Computed values

cubic CaRh2Sn (space group Fm-3m) was studied in r²SCAN, where its formation energy equals -0.58 eV/atom.

LuCoO3 perovskite was studied in r²SCAN, where its formation energy equals -2.59 eV/atom.

LaRu2B2 (space group Fddd) was studied in r²SCAN, where its formation energy equals -0.59 eV/atom.

cubic GaVO4 (space group F-43m) was studied in LAK, where its formation energy equals -2.37 eV/atom.